Q: What does DFT-r2SCAN give for Hf3O (space group R-3c)?
A: The unit cell volume (hexagonal axes) is 409.2 Å³, the number of formula units Z is 6 and the volume per atom is 17.05 Å³.

Task: estimate the r²SCAN+rVV10 result for Tl2O (space group R-3m).
Answer: unit cell volume (hexagonal axes, 18 atoms) 407.0 Å³

Task: estimate the r²SCAN+rVV10 result for trigonal KAuC3 (space group #164).
Answer: unit cell volume (10 atoms) 166.0 Å³

Task: estimate the DFT-r2SCAN result for KPt3RhO8 (space group R-3m).
Answer: unit cell volume (hexagonal axes) 633.8 Å³ and number of formula units Z 3